Within DFT (PBEsol), CsNaSn2O3 (C2, No. 5) is found to have a lowest optical phonon at the zone centre (negative if imaginary) of 29.39 cm⁻¹, a mean electronic relative permittivity of 4.361 and a long-wavelength refractive index (mean over directions) of 2.088.

Within r²SCAN shifted to the HSE06 gap, Ca2BiZnO5 (Cmc2_1, No. 36) is found to have a refractive index at long wavelengths of 2.54, an electronic permittivity of 6.45, a refractive index at 589 nm of 2.24, a birefringence at long wavelengths of 0.106, a birefringence at 589 nm of 0.341 and an onset of direct absorption at 1 per μm of 1.27 eV.